GeF2 (P212121) by r²SCAN+rVV10 -> isochoric heat capacity (50 K) 21.6 J/(mol K), isochoric heat capacity (100 K) 41.4 J/(mol K), isochoric heat capacity (200 K) 59.4 J/(mol K), isochoric heat capacity (298 K) 66.6 J/(mol K), isochoric heat capacity (600 K) 72.6 J/(mol K), isochoric heat capacity (1000 K) 74.1 J/(mol K)
CaZrCo2 (P4/mmm), same cell size and shape as CaZrIr2 by PBEsol+DMFT -> electronic heat capacity coefficient γ 17.048 mJ/(mol K²)
ScPd3Ga (Cmcm) by r2SCAN -> energy above hull 53 meV/atom, cohesive energy 4.63 eV/atom, states at Fermi level 0.43 per eV per atom, unenhanced Sommerfeld coefficient 5.10 mJ/(mol K²), density 9.19 g/cm³
AgCu2O4 (Imma) by PBEsol+DMFT -> electronic heat capacity coefficient γ 11.165 mJ/(mol K²)